{"formula": "ErS₂", "sg": "P2₁/c, no. 14", "xc": "r2SCAN", "closest S–S contact distance [Å]": 2.15, "distance between the nearest erbium and sulfur atoms [Å]": 2.74}
{"formula": "CdTcF6", "sg": "R-3", "xc": "HSE06", "calculated minimum direct energy gap [eV]": 4.99}
{"formula": "P-3m1 BaMg2Sb2(0001) on Fm-3m Cs2ZrCl6(111)", "xc": "r2SCAN+rVV10 with HSE06 band edges", "ΔE_v (BaMg₂Sb₂ relative to Cs₂ZrCl₆) [eV]": 4.42, "ΔE_c (BaMg₂Sb₂ relative to Cs₂ZrCl₆) [eV]": 0.666}
{"formula": "Ba₂O₆PbZr", "sg": "C2/m, no. 12", "xc": "r2SCAN", "enthalpy of formation [eV atom⁻¹]": -2.81}